First-principles data

Q: What does r²SCAN+rVV10 give for Cu2In2SSe3 (C2, #5)?
A: The total magnetic moment per atom is 0.00 μB/atom.

Task: estimate the r2SCAN result for BCo3La (Imma, #74).
Answer: total magnetic moment per atom 0.73 μB/atom

Q: What does HSE06 give for FePd9Ti2 (P4/mmm, #123) (+3% shear strain between [001] and [100]) (remark: doubtful: the cell isn't fully relaxed)?
A: The total magnetic moment per atom is 0.34 μB/atom.

Task: estimate the r2SCAN result for Al4CoLa (Pmma, #51).
Answer: total magnetic moment per atom 0.00 μB/atom

Task: estimate the r2SCAN result for BrEuO3Ti (C2/m, #12).
Answer: total magnetic moment per atom 1.00 μB/atom

Q: What does r2SCAN give for AlB2 (P6/mmm)?
A: The total magnetic moment per atom is 0.00 μB/atom.

Task: estimate the r²SCAN+U result for MnSc2O4 (Fd-3m).
Answer: total magnetic moment per atom 0.00 μB/atom

Task: estimate the r2SCAN result for Ag2GdInO4 (P-3m1, #164).
Answer: total magnetic moment per atom 0.00 μB/atom

Q: What does PBEsol give for F6MoNaTl2 (Fm-3m, #225) (+2% biaxial strain in the (111) plane)?
A: The total magnetic moment per atom is 0.30 μB/atom.

Task: estimate the r2SCAN result for CrMo8 (I4/mmm, #139).
Answer: total magnetic moment per atom 0.00 μB/atom

Q: What does r²SCAN+rVV10 give for CuInZrS3 (Cmcm)?
A: The total magnetic moment per atom is 0.00 μB/atom.

Task: estimate the r2SCAN result for BeMgNiSn (F-43m, #216).
Answer: total magnetic moment per atom 0.00 μB/atom